Computed values

[hybrid DFT (HSE06)] FrFe₂F₆ [I4₁/amd]: computed band-gap energy = 0.0 eV